Simulation summary

According to DFT (r2SCAN), Li3CeTh2Se6 in C2/m has a DOS at EF with SOC of 0.60 per eV per atom.
According to r2SCAN+rVV10, Ba2Sr2P2O in I4/mmm has a bulk/shear modulus ratio of 1.61, a longitudinal sound velocity vL of 4.62 km/s, a speed of sound (transverse waves) of 2.69 km/s, an average speed of sound of 2.98 km/s, a characteristic Debye temperature Θ of 292 K and a κL,min of 0.60 W/(m·K).
According to r2SCAN with spin–orbit coupling, electrons in RbAuBr4 in P21/c (remark: The undoped crystal's own electrons and holes change the coefficient by 10 μV/K or more up to 10¹⁸ per cm³ at 900 K, and the second set's often at heavier doping and lower temperature too. Those values hang on the gap, and on giving electrons and holes the same relaxation time. r2SCAN usually makes a gap too narrow) has a thermopower at 900 K for a doping level of 1e+18 cm⁻³ of -760 μV/K, a thermopower at 900 K for a doping level of 1e+19 cm⁻³ of -572 μV/K, a thermopower at 900 K for a doping level of 1e+20 cm⁻³ of -373 μV/K and a thermopower at 900 K for a doping level of 1e+21 cm⁻³ of -170 μV/K.
According to r2SCAN with spin–orbit coupling, conduction electrons in RuBiSe in P21/c (remark: The undoped crystal's own electrons and holes change the coefficient by 10 μV/K or more up to 10¹⁹ per cm³ at 600 K and up to 10²⁰ at 900 K, and the second set's often at heavier doping and lower temperature too. Those values hang on the gap, and on giving electrons and holes the same relaxation time. r2SCAN usually makes a gap too narrow. HSE06 gives these bands a gap of 0.80 eV) has a thermopower at 600 K for a doping level of 1e+18 cm⁻³ of -213 μV/K, a thermopower at 600 K for a doping level of 1e+19 cm⁻³ of -396 μV/K, a thermopower at 600 K for a doping level of 1e+20 cm⁻³ of -237 μV/K and a thermopower at 600 K for a doping level of 1e+21 cm⁻³ of -82 μV/K.
According to r2SCAN+rVV10, gold(III) selenide in C2/c has a pressure derivative of the band gap of 14.3 meV/GPa, a calculated dE_g/d ln V of -0.47 eV, a calculated slope of the minimum direct gap vs. ln(V/V0) of -0.17 eV and a hydrostatic bulk modulus of 33.1 GPa.
At the DFT (r2SCAN) level, Ni8LaCa3 in R3m (remark: metallic, and in good metals electrons carry most of the heat) shows a bulk/shear modulus ratio of 2.69, a longitudinal sound velocity vL of 4.79 km/s, a speed of sound (transverse waves) of 2.39 km/s, an average speed of sound of 2.68 km/s, a characteristic Debye temperature Θ of 321 K and a κL,min of 0.86 W/(m·K).
At the r2SCAN+rVV10 level, the (110) surface of La2MgTe4 in I-42d (ending in half a plane of Mg over LaTe, from the bulk band edges) shows a surface ionization potential (IP) of 4.64 eV.
At the B1WC level, InZnCsBr2Cl4 in C2 shows a calculated VBM–CBM gap of 4.54 eV.
At the DFT (r2SCAN) level, HgPbCaO4 in P2/m shows a V/N of 14.0 A^3/atom.
At the DFT (r2SCAN) level, ordered Zr0.75Ti0.25Sb in R3 shows a shortest Ti–Sb distance of 2.86 Å and a shortest Zr–Sb distance of 2.93 Å.
According to DFT (r2SCAN), PdLaAsO in P4/nmm has a wavelength of the reflectance dip of 700 nm and a dip reflectivity R_dip of 12 %.
At the r2SCAN+U+rVV10 level, SnMnSr2Cl8 in P2/m shows a Néel temperature TN of 1.3 K, a magnetic ordering temperature in the mean-field approximation of 1.9 K, a θCW of -1.6 K and a magnon band width of 0.21 meV.
According to DFT (r2SCAN), GaPd2La6 in Immm has a bare plasma frequency ωpl of 2.05 eV, a √⟨v_F²⟩ of 2.29 ×10⁵ m/s, an electrical resistivity times electron MFP of 28.8 ×10⁻¹⁶ Ω m², a lowest plasma frequency ωp of 1.98 eV, a largest principal plasma frequency of 2.10 eV and a product of resistivity and electron mean free path along the most favourable axis of 27.6 ×10⁻¹⁶ Ω m².
According to DFT (r2SCAN), Ga2ZnBaGe in Imm2 has a barium electric field gradient (Vzz) of 4.95 ×10²¹ V/m², an EFG asymmetry (Ba) of 0.17, a size of the Ba NMR quadrupolar coupling CQ of 28.2 MHz, a frequency of the uppermost Ba NQR line of 14.2 MHz, a zinc electric field gradient (Vzz) of -2.74 ×10²¹ V/m² and an EFG asymmetry (Zn) of 0.55.
According to r2SCAN+U shifted to the HSE06 gap, VTa2Sr3O9 in P-3m1 has a static index of refraction (electronic only) of 2.41, a high-frequency dielectric constant of 5.82, a refractive index at 589 nm of 3.74, an optical anisotropy Δn in the long-wavelength limit of 0.094, a 589 nm birefringence of 1.004 and an energy at which direct absorption first reaches 1 per micrometre of 2.01 eV.
At the DFT (r2SCAN) level, Cu5BaP3 in Cmcm shows a colour parameter L* of 68, an a* of -2, a CIE b* of -5 and a chroma C* of 5.
According to r2SCAN with HSE06 band edges, the Zr–InP(001) interface (remark: this method failed a lab check: a barrier's change between two contacts on one III–V crystal; this method failed a lab check: a barrier's change between two nitrides or other such compounds on Si or Ge) has an n-SBH of 0.317 eV and a p-SBH of 1.02 eV.
At the DFT (r2SCAN) level, Sn2Al3AuLa3 in P-62m shows a width of the photon-energy range with hyperbolic dispersion of 0.00 eV and an average imaginary part of the interband relative permittivity (800–2500 nm) of 29.
At the r2SCAN+rVV10 shifted to the HSE06 gap level, CuBaCsBr4 in P21/m shows a nb(589 nm) of 1.85, a real part of the refractive index at 589 nm with the electric field 38° off the a axis of 1.86 and a refractive index n for 589 nm light polarised at 14° to the c axis of 1.89.
At the rVV10 level, SiH3BrClF in Pnma shows a formation energy of -0.63 eV per atom.
According to DFT (r2SCAN), Hf4SiN2 in Cmcm has a product of resistivity and electron mean free path along the least favourable axis of 38.2 ×10⁻¹⁶ Ω m².
At the DFT (r2SCAN) level, TiSi2C3 in P63mc (uniaxial [0001] strain of +3%) shows a V/N of 11.5 A^3/atom.
According to MACE-MPA-0 (machine-learned potential), Au7Pd in Fm-3m has a minimum optical phonon frequency ω_min at the Γ point (imaginary modes negative) of 54.94 cm-1.
According to r2SCAN+U, Mg3Ni5O8 in R-3m (at 300 K) has a median phonon mean free path for heat conduction of 86 nm, a median phonon group velocity (heat-carrying modes) of 4.3 km/s and a median lifetime of heat-carrying phonons of 21 ps.